DFT results

At the DFT (PBEsol) level, WMo2Pt6 in C2/m, No. 12 shows a conventional cell volume (Z = 2) of 268.2 Å³.

According to DFT (PBE), SrCd2Sb2 in P-3m1, No. 164 has a volume of the unit cell of 159.6 Å³ and a number of formula units Z of 1.

At the PET-OMat-S (machine-learned potential) level, WSi in P4/nmm, No. 129 shows a unit cell volume of 56.99 Å³, a number of formula units Z of 2 and a volume per atom of 14.25 Å³.

According to r2SCAN meta-GGA, GdTcSi in P4/nmm, No. 129 has a unit cell volume of 121.0 Å³, a number of atoms in the cell of 6 and a volume per atom of 20.16 Å³.

According to B3LYP+SOC, Ag2CdI4 in I-42m has a unit-cell volume (14 atoms) of 609.5 Å³ and a volume per atom of 43.54 Å³.

According to PET-MAD-S 1.6 (machine-learned potential), Ba2HfSe4 in I4/mmm, No. 139 has a unit cell volume (Z = 2) of 435.9 Å³.

According to r2SCAN meta-GGA, PdAuSe2 in R-3m, No. 166 has a unit cell volume (hexagonal axes, 12 atoms) of 278.2 Å³.

At the r2SCAN+D3(BJ) level, bismuth oxyfluoride (BiOF) in R-3m, No. 166 shows a unit cell volume (hexagonal axes, 18 atoms) of 274.7 Å³.

At the r2SCAN meta-GGA level, VNi2 in Cmcm, No. 63 shows a unit cell volume of 134.5 Å³, a number of atoms in the cell of 12 and a volume per atom of 11.21 Å³.

At the HSE06 hybrid DFT level, ScWF6 in Fm-3m, No. 225 shows a conventional cell volume (Z = 4) of 529.6 Å³.

According to MACE-MPA-0 (machine-learned potential), V2CoAuNi8 in P-4m2, No. 115 has a cell volume V (Z = 1) of 144.2 Å³ and a volume per atom of 12.02 Å³.

According to r2SCAN meta-GGA, L12 YPt3 in Pm-3m has a conventional cell volume (4 atoms) of 68.86 Å³.

According to r2SCAN meta-GGA, Ti2NbMoN4 in P-6m2, No. 187 has a volume of the unit cell (Z = 1) of 80.66 Å³.

According to r2SCAN meta-GGA, Ti4MoAl4 in I4/mmm has a unit-cell volume of 287.3 Å³, a number of formula units Z of 2 and a volume per atom of 15.96 Å³.

At the r2SCAN meta-GGA level, TaW3Ru2 in Cmmm shows a cell volume of 185.8 Å³ and a number of atoms in the cell of 12.

According to r2SCAN meta-GGA, BaRhSi2 in R-3m, No. 166 has a volume of the conventional unit cell (hexagonal axes) of 261.8 Å³ and a number of atoms in the cell of 12.

At the r2SCAN meta-GGA level, V2Pd8Cu in Immm shows a volume of the conventional unit cell of 324.5 Å³ and a number of formula units Z of 2.

At the DFT (PBEsol) level, MgCd2S3 in Immm, No. 71 shows a volume of the conventional unit cell (12 atoms) of 228.0 Å³ and a volume per atom of 19.00 Å³.

According to DFT (PBEsol), CdZnTe2 in P-4m2, No. 115 has a unit-cell volume of 122.8 Å³, a number of atoms in the cell of 4 and a volume per atom of 30.71 Å³.

According to DFT (PBEsol), RbNaCu4Cl4I2 in Pm has a cell volume of 296.1 Å³ and a number of atoms in the cell of 12.

At the DFT (PBEsol) level, Ag2Ga2Se3S in Fmm2, No. 42 shows a volume of the unit cell of 642.7 Å³ and a number of formula units Z of 4.

At the OFR2 level, SrRuSi3 in I4mm, No. 107 shows a unit cell volume (Z = 2) of 180.4 Å³ and a volume per atom of 18.04 Å³.

According to MACE-MPA-0 (machine-learned potential), Rh3CuGa4 in P4/mmm, No. 123 has a cell volume V of 111.6 Å³ and a number of atoms in the cell of 8.

According to HSE06 hybrid DFT, In5Al7S18 in P1, No. 1 has a cell volume V of 708.6 Å³ and a number of formula units Z of 1.